Computed values

- zinc-blende AlAs (F-43m), holes: HSE06 + SOC largest ratio of power factor to scattering time at 300 K with a thermopower of at least 100 μV/K in magnitude 8.9 ×10¹⁰ W/(m K² s), largest ratio of power factor to scattering time at 600 K with a thermopower of at least 100 μV/K in magnitude 36 ×10¹⁰ W/(m K² s)
- LaAgZnGa$_2$ (I-4m2, tetragonal): DFT (r2SCAN) Zn 3d orbital occupancy per atom 9.9, mean energy of the filled zinc 3d states measured from the Fermi level -7.33 eV, Ga 4s orbital occupancy per atom 1.2, mean energy of the filled gallium 4s states measured from the Fermi level -6.54 eV, Ga 4p orbital occupancy per atom 2.6, mean energy of the filled gallium 4p states measured from the Fermi level -2.42 eV
- Ni$_6$SnTe$_2$ (I4mm, tetragonal): DFT (r2SCAN) Ni 3d orbital occupancy per atom 8.9, mean energy of the filled nickel 3d states measured from the Fermi level -1.91 eV, Sn 5s orbital occupancy per atom 1.4, mean energy of the filled tin 5s states measured from the Fermi level -8.88 eV, Sn 5p orbital occupancy per atom 3.1, mean energy of the filled tin 5p states measured from the Fermi level -4.53 eV
- celecoxib form III (C$_{17}$H$_{14}$F$_3$N$_3$O$_2$S): r2SCAN+rVV10 average Bader volume of C 10.1 Å3, average Bader volume of H 5.8 Å3, average Bader volume of O 18.4 Å3, average Bader volume of N 13.7 Å3, average Bader volume of S 5.6 Å3, average Bader volume of F 15.2 Å3
- Ag$_2$AlBS$_4$ (I-4, tetragonal), (001) biaxial strain, ε = +1.5%: DFT (PBEsol) total (electronic + ionic) dielectric constant 9
- Sc$_3$Mg$_2$Al (P-3m1, trigonal): DFT (r2SCAN) mean atomic volume 22 Å³ per atom
- C21H13CdNO4 (P-1): r2SCAN+rVV10 principal EFG component V$_{zz}$ at the N site -6.02 ×10²¹ V/m², nitrogen electric field gradient (EFG) asymmetry parameter 0.04, magnitude of e²qQ/h at the N site 2.98 MHz, highest-frequency N NQR line 2.26 MHz, principal EFG component V$_{zz}$ at the Cd site 9.87 ×10²¹ V/m², cadmium electric field gradient (EFG) asymmetry parameter 0.78
- Ag$_2$TcF$_8$ (C2/m, monoclinic): r2SCAN+rVV10 m(Ag) -0.38 μB, m(Tc) 1.24 μB
- HgZnS$_2$ (P3m1, trigonal): DFT (r2SCAN) E_above_hull 56 meV atom⁻¹, cohesive energy of the solid 2.52 eV atom⁻¹, mass per unit volume 6.06 g/cm³, E$_{form}$ (SOC) -0.565 eV atom⁻¹
- AsP$_5$ (Cm, monoclinic), self-trapped hole polaron: r2SCAN+rVV10 (remark: no self-trapped carrier was found) self-trapping energy E$_{ST}$ 0.00 eV
- Ta$_2$WO$_8$ (Cm, monoclinic), same cell size and shape as V$_2$WO$_8$: hybrid DFT (HSE06) calculated energy gap 3.4 eV
- BaLaAuTeSe2 (Cmcm), electrons: r2SCAN + SOC Seebeck coefficient α for a doping density of 1e+18/cm³ at 300 K -524 μV/K, Seebeck coefficient α for a doping density of 1e+19/cm³ at 300 K -328 μV/K, Seebeck coefficient α for a doping density of 1e+20/cm³ at 300 K -149 μV/K, Seebeck coefficient α for a doping density of 1e+21/cm³ at 300 K -33 μV/K
- Y$_2$At$_3$ (C2/m, monoclinic): r2SCAN+rVV10 average Y Bader charge 1.04 e, average At Bader charge -0.69 e
- HoAuSn (110)/Si (110): r2SCAN+rVV10 with HSE06 band edges (remark: 4f levels left out) valence band step from Si to HoAuSn 0.457 eV, conduction band step from Si to HoAuSn -0.618 eV
- Ca2Al2Hf2O9 (Pbcn): DFT (r2SCAN) electron band mass 2.80 m0
- Ge$_4$As$_7$N (R3, rhombohedral): hybrid DFT (HSE06) calculated energy gap 0.0 eV
- YMg$_2$Rh$_3$ (P-3m1, trigonal): DFT (r2SCAN) shear modulus G 54 GPa, Young's modulus 141 GPa
- dicalcium nitride (R-3m, rhombohedral): DFT (r2SCAN) E$_f$ -0.9 eV atom⁻¹
- FrRb$_2$Au$_3$ (P4/mmm, tetragonal): r2SCAN + SOC hole-band spin splitting 0.00 meV, k-linear spin-splitting coefficient of the valence band 0.00 eV Å, conduction-electron spin splitting 0.00 meV, conduction-band spin-splitting coefficient α 0.00 eV Å
- Sc$_6$C$_2$AsSe$_3$ (C2/m, monoclinic): DFT (r2SCAN) imaginary part of the interband dielectric function at 0.5 eV 2.6, imaginary part of the interband dielectric function at 0.75 eV 0.80, imaginary part of the interband dielectric function at 1 eV 0.95, imaginary part of the interband dielectric function at 1.25 eV 1.2, imaginary part of the interband dielectric function at 1.5 eV 1.3, imaginary part of the interband dielectric function at 2 eV 8.7
- Ba$_5$Ag$_2$Au (C2/c, monoclinic): DFT (r2SCAN) Ba 5p orbital occupancy per atom 6.0, mean energy of the filled barium 5p states measured from the Fermi level -14.64 eV, Ag 4d orbital occupancy per atom 9.9, mean energy of the filled silver 4d states measured from the Fermi level -4.90 eV, Au 5d orbital occupancy per atom 9.8, mean energy of the filled gold 5d states measured from the Fermi level -5.00 eV
- Ba2(PO4)I (P21/c): DFT (r2SCAN) average Bader volume of Ba 26.6 Å3, average Bader volume of P 2.8 Å3, average Bader volume of O 16.4 Å3, average Bader volume of I 59.2 Å3
- LaNi4P12 (Im-3): DFT (r2SCAN) E$_f$ -0.4 eV atom⁻¹
- half-Heusler lithium zinc antimonide: r2SCAN + SOC (remark: The undoped crystal's own electrons and holes change the coefficient by 10 μV/K or more up to 10¹⁸ per cm³ at 900 K, and the second set's often at heavier doping and lower temperature too. Those values hang on the gap, and on giving electrons and holes the same relaxation time. r2SCAN usually makes a gap too narrow. HSE06 gives these bands a gap of 1.17 eV) intrinsic electrical conductivity divided by the relaxation time at 600 K 0.00053 ×10¹⁸ per Ω m s, intrinsic electrical conductivity divided by the relaxation time at 900 K 0.028 ×10¹⁸ per Ω m s
- Ba$_4$MgCd (P4/mmm, tetragonal): DFT (r2SCAN) cohesive energy of the solid 1.97 eV atom⁻¹, mass per unit volume 3.88 g/cm³
- Zn$_2$VN$_3$ (Cmc2$_1$, orthorhombic): DFT (r2SCAN) mass per unit volume 5.40 g/cm³, E$_{hull}$ (compound itself excluded from the hull) -125 meV atom⁻¹, cohesive energy of the solid 4.26 eV atom⁻¹
- Rb$_2$KCrH$_6$ (Fm-3m, cubic): DFT (r2SCAN) E_above_hull 0.0 meV atom⁻¹, cohesive energy of the solid 2.28 eV atom⁻¹, mass per unit volume 2.74 g/cm³
- ZrCoP (Pnma, orthorhombic): HSE06 + SOC intrinsic electrical conductivity in the a direction divided by the relaxation time at 300 K 16 ×10¹⁸ per Ω m s, intrinsic electrical conductivity in the a direction divided by the relaxation time at 600 K 16 ×10¹⁸ per Ω m s, intrinsic electrical conductivity in the a direction divided by the relaxation time at 900 K 17 ×10¹⁸ per Ω m s, σ$_b$/τ (undoped, 300 K) 30 ×10¹⁸ per Ω m s, σ$_b$/τ (undoped, 600 K) 39 ×10¹⁸ per Ω m s, σ$_b$/τ (undoped, 900 K) 50 ×10¹⁸ per Ω m s
- beta-Cu2V2O7 (C2/c), at 300 K: DFT (r2SCAN) cubic anharmonic force as a percentage of the harmonic force at classical thermal displacements 16
- Pd$_2$InS$_3$ (P-3m1, trigonal): DFT (r2SCAN) average Pd Bader charge 0.31 e, average In Bader charge 0.94 e, average S Bader charge -0.52 e
- VO(PO4) (P4/n): r2SCAN+rVV10 electron effective mass in the ab plane 4.6 m0, effective mass of electrons along the crystallographic c axis 20 m0
- LuGa(BO$_3$)$_2$ (R-3, rhombohedral): DFT (r2SCAN) mean atomic volume 10 Å³ per atom